Simulation summary

When tetragonal MgZn$_{4}$O$_{5}$ [I-4m2] is calculated with PBEsol, the incompressibility is 139 GPa.
We ran r²SCAN on tetragonal Ba$_{2}$RuN$_{2}$ [I4/mmm] and found that its incompressibility is 61 GPa.
When monoclinic YSc$_{3}$O [P2$_{1}$/c] is calculated with r²SCAN, the incompressibility is 68 GPa.
We ran r²SCAN on cubic CaLaAgSn [F-43m] and found that its incompressibility is 51 GPa.
We ran r²SCAN on cubic Ca$_{14}$Zn$_{4}$Al$_{12}$O$_{35}$ [F23] and found that its incompressibility is 120 GPa.
We ran PBEsol on rhombohedral CdScS$_{2}$ [R-3m] and found that its incompressibility is 59 GPa.
When In5Se [C2/m] is calculated with r²SCAN, the incompressibility is 33 GPa.
We ran r²SCAN on cubic Ba$_{2}$UNiO$_{6}$ [Fm-3m] and found that its incompressibility is 126 GPa.
When hexagonal DySc$_{2}$Ta$_{3}$N$_{6}$ [P6$_{3}$/mcm] is calculated with r²SCAN, the incompressibility is 282 GPa.
We ran vdW-DF2 on trigonal CoTeBr [P3m1] (at the lattice parameters of RhTeBr) and found that its incompressibility is 18 GPa.
We ran r2SCAN+rVV10 on monoclinic AgAuTe [C2/m] and found that its incompressibility is 40 GPa.
We ran r²SCAN on cubic BaGa$_{4}$Sn$_{12}$ [Im-3] and found that its incompressibility is 49 GPa.